First-principles data

Pd2ZnIn2 [P-3m1] / DFT-r2SCAN / (ρλ)_max (worst transport axis) 14.0 ×10⁻¹⁶ Ω m²
Nb2Cr4Si5 [Ibam] / DFT-r2SCAN / (ρλ)_max (worst transport axis) 59.0 ×10⁻¹⁶ Ω m²
SrRh2Sn2 [P4/nmm] / DFT-r2SCAN / (ρλ)_max (worst transport axis) 48.3 ×10⁻¹⁶ Ω m²
Ag2Zn4Al3 [C2/m] / DFT-r2SCAN / (ρλ)_max (worst transport axis) 13.3 ×10⁻¹⁶ Ω m²
CuAu8Ge2 [C2/m] / DFT-r2SCAN / (ρλ)_max (worst transport axis) 15.6 ×10⁻¹⁶ Ω m²
HfTiInC [P63mc] / DFT-r2SCAN / (ρλ)_max (worst transport axis) 79.1 ×10⁻¹⁶ Ω m²
La2Rh5P2 [P4/mmm] / DFT-r2SCAN / (ρλ)_max (worst transport axis) 28.1 ×10⁻¹⁶ Ω m²
La2CuN [Cmcm] / DFT-r2SCAN / (ρλ)_max (worst transport axis) 76.9 ×10⁻¹⁶ Ω m²
Ga2Al [P4/mmm] / DFT-r2SCAN / (ρλ)_max (worst transport axis) 7.13 ×10⁻¹⁶ Ω m²
PrCuAl3 [I4mm] / DFT-r2SCAN / (ρλ)_max (worst transport axis) 22.9 ×10⁻¹⁶ Ω m²
MgPd4Pt4 [I4/mmm] / DFT-r2SCAN / (ρλ)_max (worst transport axis) 8.40 ×10⁻¹⁶ Ω m²
Ca2Ni4AlP3 [P-4m2] / DFT-r2SCAN / (ρλ)_max (worst transport axis) 15.5 ×10⁻¹⁶ Ω m²
Co2RhSe4 [P-1] / DFT-r2SCAN / (ρλ)_max (worst transport axis) 98.3 ×10⁻¹⁶ Ω m²
Sc2ZrZn [P4mm] / DFT-r2SCAN / (ρλ)_max (worst transport axis) 134 ×10⁻¹⁶ Ω m²
SrNi [R-3m] / r²SCAN+rVV10 / (ρλ)_max (worst transport axis) 47.9 ×10⁻¹⁶ Ω m²
Sr8Pd3Pt2 [Cmmm] / DFT-r2SCAN / (ρλ)_max (worst transport axis) 96.6 ×10⁻¹⁶ Ω m²